{"formula": "TiLaGe", "sg": "P4/nmm", "case": "neutral La-site vacancy, La-rich", "xc": "r2SCAN", "defect formation enthalpy ΔH_f [eV]": 2.90}
{"formula": "GaCo3", "sg": "Fm-3m", "xc": "LDA (VWN)", "magnetic moment [μ_B/atom]": 0.97}
{"formula": "WLiSb2O8", "sg": "Cmmm", "xc": "r2SCAN+U", "magnetic moment [μ_B/atom]": 0.00}
{"formula": "B1 lead monoselenide", "case": "structure relaxed with r2SCAN+rVV10", "xc": "DD-r2SCANH", "calculated minimum direct band gap [eV]": 0.80, "measured": "smallest direct gap 0.29 eV (rocksalt, 300 K)"}
{"formula": "half-Heusler BiMgLi", "xc": "r2SCAN+rVV10 and r2SCAN", "frequency of the strongest Raman-active phonon [cm^-1]": 267, "integrated intensity of the strongest Raman line as a percentage of the total": 98, "Raman efficiency dS/dΩ of the most intense line [×10⁻⁹ per cm per sr]": 2200, "sum of the scattering efficiencies of all Raman lines [×10⁻⁹ per cm per sr]": 2200, "average electronic dielectric constant": 9.75}
{"formula": "CuMnTi2", "sg": "Fm-3m", "xc": "r2SCAN", "wavelength of the reflectance dip [nm]": 490, "dip reflectivity R_dip [%]": 47}
{"formula": "TiMgCu2S4", "sg": "I-42m", "case": "substitutional Pr impurity at the Cu site", "xc": "r2SCAN with HSE06 band edges", "remark": "further charges may be stable; 4f levels left out", "(+/2+) defect level above the top of the valence band [eV]": 1.35, "(+/2+) defect level below the bottom of the conduction band [eV]": 0.59, "(0/+) defect level above the top of the valence band [eV]": 1.66, "donor ionization energy (0/+) [eV]": 0.29}
{"formula": "WVB4", "sg": "Pmmm", "xc": "r2SCAN", "average volume per atom [Å³ per atom]": 8.3}
{"formula": "Ru4TaSc3", "sg": "I4/mmm", "xc": "Ziman's formula (on r2SCAN's electron-phonon coupling, with PBEsol's spin-orbit correction)", "r2SCAN phonon-limited temperature coefficient of resistivity α at room temperature with any correction for spin-orbit coupling [% per K]": 0.370}
{"formula": "BaSr3Cu2", "sg": "C2/m", "case": "(110) surface, 4.2 Å film", "xc": "vdW-DF2", "density of states within about 0.2 eV of the Fermi energy [states/eV per atom]": 0.817}
{"formula": "AlMo2W", "sg": "P42/mmc", "xc": "r2SCAN", "remark": "metallic, and in good metals electrons carry most of the heat", "PBEsol Wiedemann-Franz electronic thermal conductivity κ_el at room temperature [W/(m K)]": 37, "K/μ": 1.79, "longitudinal speed of sound [km s⁻¹]": 6.25, "speed of sound (transverse waves) [km s⁻¹]": 3.54, "Debye-averaged speed of sound [km s⁻¹]": 3.93, "Debye temp. [K]": 473, "minimal lattice thermal conductivity (k_min) [W/(m K)]": 1.2}
{"formula": "AlCu4Sc", "sg": "F-43m", "xc": "r2SCAN", "imaginary part of the interband dielectric function at 0.5 eV": 2.4, "imaginary part of the interband dielectric function at 0.75 eV": 31, "imaginary part of the interband dielectric function at 1 eV": 55, "imaginary part of the interband dielectric function at 1.25 eV": 105, "imaginary part of the interband dielectric function at 1.5 eV": 74, "imaginary part of the interband dielectric function at 2 eV": 23}
{"formula": "langasite-type barium niobium gallium silicate", "xc": "r2SCAN", "principal component of the electric field gradient at the silicon site [×10²¹ V/m²]": -2.36, "electric field gradient asymmetry η at the silicon nucleus": 0.00}
{"formula": "VBi4Te7", "sg": "P-3m1", "xc": "HSE06", "calculated band gap E_g [eV]": 1.00}
{"formula": "LaBS3", "sg": "C2/m", "xc": "PET-OMAD-S (machine-learned potential)", "lowest ω_opt(Γ) (< 0 if imaginary) [cm^-1]": 61.94}
{"formula": "VTiZrN3", "sg": "P-3m1", "case": "ordered, space group P-3m1, 0% unlike pairs", "xc": "rSCAN", "remark": "doubtful: it includes the strain energy of another functional's geometry", "relative energy E_rel (reference: P3m1 ordering) [meV/atom]": 7.450}
{"formula": "BaSrMgAs2", "sg": "Cmc21", "case": "at 1.5 GPa", "xc": "PBEsol", "lowest ω_opt(Γ) (< 0 if imaginary) [cm^-1]": 66.08}
{"formula": "P-4m2 Ga2AsP(100) [zincblende (110)]/F-43m SiGe(110) interface", "xc": "r2SCAN+rVV10 with HSE06 band edges", "remark": "not checked against measurements", "valence band offset of the film with respect to the substrate [eV]": -0.47, "conduction band offset of the film with respect to the substrate [eV]": 0.28}
{"formula": "Rh4Cu3Ge2", "sg": "P-3m1", "xc": "PBEsol", "elastic stiffness constant C33 [GPa]": 312.8, "elastic stiffness constant C44 [GPa]": 70.40, "Poisson's ratio (Hill)": 0.348, "longitudinal sound speed in the polycrystalline material [km s⁻¹]": 5.405, "aggregate shear-wave velocity V_S [km s⁻¹]": 2.609, "θ_D from the mean sound velocity [K]": 372.7}
{"formula": "BaAg2As2", "sg": "I4/mmm", "xc": "HSE06", "lowest ω_opt(Γ) (< 0 if imaginary) [cm^-1]": -36.75}
{"formula": "Li2GeSe3", "sg": "Cm", "xc": "PBEsol", "remark": "without LO-TO splitting", "maximum zone-center phonon frequency (no LO-TO splitting) [cm^-1]": 467}
{"formula": "(11-20) BiLaCa2O6 surface", "sg": "R-3", "case": "thickness t = 6.0 Å", "xc": "HSE06", "average nearest-neighbour interatomic distance [Å]": 2.123, "slab thickness d between the centres of the outermost atoms [Å]": 5.021, "shortest interatomic distance [Å]": 1.990}
{"formula": "RuSi", "sg": "Immm", "case": "(110) surface, ending in Si over 2 Ru", "xc": "r2SCAN", "surface relaxation Δz of the outer Si atoms (relative to the slab center, outward positive) [Å]": -0.12}
{"formula": "TiTl–amorphous ZrO2 interface", "xc": "r2SCAN with HSE06 band edges", "remark": "a learned potential made the glass; doubtful", "Φ_Bp [eV]": 4.10}